Computed values

TlVO(SO4)2 [P2_12_12_1, #19], substitutional Cr impurity at the vanadium site (Cr_V)
functional: r2SCAN with HSE06 band edges
number of unpaired electrons in the 0 charge state: 1

TaVO5 [P2_1/c, #14], vanadium-on-Ta antisite defect, 4e (0.06, 0.25, 0.36)
functional: r2SCAN with HSE06 band edges
number of unpaired electrons in the +3 charge state: 1
number of unpaired electrons in the 0 charge state: 0.00
number of unpaired electrons in the -1 charge state: 1
number of unpaired electrons in the -2 charge state: 2

Ag2ZnSnS4 [I-42m], Sn vacancy
functional: r2SCAN with HSE06 band edges
remark: further charges may be stable
number of unpaired electrons in the +2 charge state: 0.00
number of unpaired electrons in the -1 charge state: 1
number of unpaired electrons in the -2 charge state: 0.00

Cd5OS4 [I-4m2], Cd vacancy, site 4e at 0 0 0.22
functional: r2SCAN with HSE06 band edges
remark: further charges may be stable
number of unpaired electrons in the +4 charge state: 0.00
number of unpaired electrons in the +3 charge state: 1
number of unpaired electrons in the +2 charge state: 0.00
number of unpaired electrons in the -2 charge state: 0.00

β-gallium(III) oxide, substitutional Nb impurity at the Ga site (Nb_Ga), 4i site at (0.34, 0, 0.19)
functional: r2SCAN with HSE06 band edges
remark: further charges may be stable
number of unpaired electrons in the +2 charge state: 0.00
number of unpaired electrons in the +1 charge state: 1

ordered BaZr0.5Ti0.5O3 [Fm-3m, #225], Ti-on-Zr antisite defect (Ti_Zr)
functional: r2SCAN with HSE06 band edges
remark: further charges may be stable
number of unpaired electrons in the +2 charge state: 0.00
number of unpaired electrons in the 0 charge state: 0.00
number of unpaired electrons in the -1 charge state: 1

PdSe2 [P21/c], Se vacancy
functional: r2SCAN+rVV10 with HSE06 band edges
number of unpaired electrons in the 0 charge state: 0.00
number of unpaired electrons in the -1 charge state: 1
number of unpaired electrons in the -2 charge state: 0.00

CdGa4As4S [R3m, #160], missing S atom (v_S)
functional: r2SCAN with HSE06 band edges
number of unpaired electrons in the 0 charge state: 0.00
number of unpaired electrons in the -1 charge state: 1

Mg2TeSe [P3m1], Te vacancy
functional: r2SCAN+rVV10 with HSE06 band edges
remark: further charges may be stable
number of unpaired electrons in the +2 charge state: 0.00
number of unpaired electrons in the +1 charge state: 1
number of unpaired electrons in the 0 charge state: 0.00

sodium orthogermanate (Na4GeO4) [P-1, #2], interstitial H (H_i)
functional: r2SCAN with HSE06 band edges
number of unpaired electrons in the +1 charge state: 0.00
number of unpaired electrons in the 0 charge state: 1
number of unpaired electrons in the -1 charge state: 0.00

double perovskite Ba2YSbO6 [Fm-3m], K on Ba's site
functional: r2SCAN with HSE06 band edges
remark: further charges may be stable
number of unpaired electrons in the 0 charge state: 1
number of unpaired electrons in the -1 charge state: 0.00

Ba2Nb2O7 [Cmc2_1, #36], substitutional vanadium impurity at the Nb site, position 4a, x/a = 0, y/b = 0.34, z/c = 0.45
functional: r2SCAN with HSE06 band edges
number of unpaired electrons in the +3 charge state: 1
number of unpaired electrons in the +2 charge state: 0.00
number of unpaired electrons in the 0 charge state: 0.00
number of unpaired electrons in the -1 charge state: 1